First-principles data

Crystal  Space group  Case  Functional  Remark  Formation energy with the Fermi level at midgap [eV]
alpha-SnSe  Pnma  Se on Sn's site, in the growth that favours it most  r²SCAN+rVV10 with HSE06 band edges  further charges may be stable  1.66
BiO3Sr  P21/c  interstitial hydrogen atom, in equilibrium with the phases into which the crystal would decompose  r²SCAN with HSE06 band edges  further charges may be stable  0.81
Cd3MgO4  P-43m  missing oxygen atom, in the growth that favours it most  r²SCAN with HSE06 band edges  further charges may be stable  -0.27
BN3Sr3  P4/mmm  nitrogen antisite on the boron site, in the growth that favours it most  r²SCAN with HSE06 band edges  -  1.73
CuHg2AlSe4  I-4  Mg on Al's site, in the growth that favours it most  r²SCAN+rVV10 with HSE06 band edges  -  0.58
Ca3S2Se  P-3m1  substitutional fluorine on the sulfur site, in the growth that favours it most  r²SCAN with HSE06 band edges  -  -0.18
AuBaLaSe2Te  Cmcm  interstitial hydrogen atom, in the growth that favours it most  r²SCAN+rVV10 with HSE06 band edges  -  1.76
Al2As4Sr3  C2/c  aluminum interstitial, in the growth that favours it most  r²SCAN+rVV10 with HSE06 band edges  -  2.63